tetragonal manganese disilicide (space group P4/mmm) / SevenNet-l3i5 (machine-learned potential) / cell volume (3 atoms): 38.95 Å³
tetragonal Ca₃SnTe₄ (space group P4/mmm) / r2SCAN / cell volume (Z = 1): 260.6 Å³
cubic Fe₃PdC (space group Pm-3m) / HSE06 / volume of the conventional unit cell (Z = 1): 60.73 Å³
monoclinic Ba₃Ag₂Ga₂ (space group C2/m) / r2SCAN / unit-cell volume (14 atoms): 466.6 Å³
cubic TiCoBe₂ (space group F-43m) / r2SCAN / volume of the unit cell (Z = 4): 171.8 Å³
orthorhombic disodium metasilicate (space group Cmc2₁) / SCAN / cell volume V (Z = 4): 301.0 Å³
trigonal Nb₂SSeTe₂ (space group P3m1) / r²SCAN+rVV10 / cell volume V: 291.6 Å³ / number of atoms in the cell: 12
Nb2VTeSe8 (space group P21/m) / r²SCAN+D4 / conventional cell volume (Z = 2): 536.4 Å³
cubic RuSeS (space group P2₁3) / r2SCAN / unit cell volume (Z = 4): 195.4 Å³
C15 ZrCo2 (space group Fd-3m) / r²SCAN+rVV10 / cell volume V: 317.4 Å³ / number of atoms in the cell: 24
rhombohedral NaYSe₂ (space group R-3m) / r²SCAN+rVV10 / unit cell volume (hexagonal axes): 301.9 Å³ / number of formula units Z: 3 / volume per atom: 25.16 Å³
monoclinic Bi₃SbSe₃Te₃ (space group Pm) / PBE+D3(BJ) / volume of the conventional unit cell (10 atoms): 303.5 Å³
cubic Sr₂CrWO₆ (space group Fm-3m) / PBEsol / unit-cell volume (40 atoms): 471.6 Å³
Al5P2Sb3 (space group R3m) / PET-MAD-S 1.6 (machine-learned potential) / volume of the conventional unit cell (hexagonal axes): 771.9 Å³ / number of formula units Z: 3
tetragonal Zr₂RuIn (space group P4/mmm) / PBEsol / volume of the unit cell: 77.45 Å³ / number of formula units Z: 1
rhombohedral In₂Al₃N₅ (space group R-3m) / PET-OMAD-S (machine-learned potential) / unit-cell volume (hexagonal axes): 298.8 Å³ / number of formula units Z: 3